Q: What does r2SCAN give for Sc8C3O3N (R-3m)?
A: The average interband contribution to Im(ε) in the 800–2500 nm range is 6.4.

Q: What does r2SCAN give for Ba₂(BO₃)I (#164)?
A: The in-plane (ab) electron effective mass is 0.45 mₑ and the electron m* (∥ c) is 0.60 mₑ.